Compound  Symmetry  System  Functional  Remark  Result
amorphous O75W25  -  Ta incorporated on the W site (TaW), ⟨…⟩ over sites  HSE  this method failed its lab check; a learned potential made the glass; the carrier often lies away from the defect  (-/2-) charge transition level above the VBM 3.48 eV; (-/2-) charge transition level below the CBM 0.29 eV; (2-/3-) charge transition level above the VBM 3.70 eV; (2-/3-) charge transition level below the CBM 0.06 eV
amorphous ZrSiO4  -  C on O's site, mean over sites  r²SCAN  the same calculation in HSE06 failed its lab check; a learned potential made the glass  (2+/+) charge transition level above the VBM 2.14 eV; (+/0) charge transition level above the VBM 2.49 eV; (0/-) charge transition level above the VBM 2.92 eV; (-/2-) charge transition level above the VBM 3.06 eV; (2+/0) charge transition level above the VBM 2.32 eV; (+/-) charge transition level above the VBM 2.71 eV
K2ThSeS2  C2/m  Th vacancy (VTh)  r2SCAN+rVV10 with HSE06 band edges  further charges may be stable  (3-/4-) charge transition level above the VBM 2.28 eV; (3-/4-) charge transition level below the CBM 1.39 eV
beta-SbO2  C2/c  O vacancy, site 8f at 0.19 0.45 0.68  HSE  -  (2+/0) charge transition level above the VBM 1.73 eV; (2+/0) charge transition level below the CBM 1.78 eV; (0/-) charge transition level above the VBM 2.45 eV; (0/-) charge transition level below the CBM 1.06 eV; (-/2-) charge transition level above the VBM 2.49 eV; (-/2-) charge transition level below the CBM 1.02 eV
Na3Ag3W2O6F6  R-3  S incorporated on the F sublattice (SF)  DD-RSH-CAM  further charges may be stable  (0/-) charge transition level above the VBM 2.72 eV; (0/-) charge transition level below the CBM 3.39 eV
CdAs2  I4122  Sn on As's site  r2SCAN+rVV10 with HSE06 band edges  further charges may be stable  (0/-) charge transition level above the VBM 0.24 eV; (0/-) charge transition level below the CBM 0.69 eV
Mg2GaSbN4  Pmn2_1  H interstitial (H_{i})  r2SCAN with HSE06 band edges  -  (+/0) charge transition level above the VBM 2.61 eV; (+/0) charge transition level below the CBM 0.03 eV
orthorhombic germanium monosulfide  -  Sm substitutional on Ge  HSE  further charges may be stable; 4f levels left out  (+/0) charge transition level above the VBM 1.66 eV; (+/0) charge transition level below the CBM 0.03 eV